We ran r2SCAN on Nb5Si2As (I4/mcm) and found that its unscreened Drude ħω_p is 4.55 eV, its lowest unscreened intraband plasma energy over electric-field directions is 4.41 eV, its lowest plasmon frequency is 20.45 eV, its Q_LSP (−ε′/ε″) at 633 nm is 0.03, its percentage of solar radiation absorbed by an opaque slab is 40 % and its visible light transmission (VLT) through a 10 nm film is 26 %.